{"compound": "Au6In", "space_group": "R-3, #148", "method": "r2SCAN", "Au 5d contribution to N(E_F) in states per eV per Au atom": 0.096, "In 5s contribution to N(E_F) in states per eV per In atom": 0.15, "In 5p contribution to N(E_F) in states per eV per In atom": 0.40}
{"compound": "erbium substitution for nickel at the NiSi(010)/Si(001) interface", "system": "1.69×10¹⁴ per cm²", "method": "HSE06", "remark": "another sort of site lies lower; a lone dopant may differ; an idealized interface; the same calculation in r2SCAN failed its lab check", "interfacial segregation energy relative to bulk NiSi [eV]": -2.11}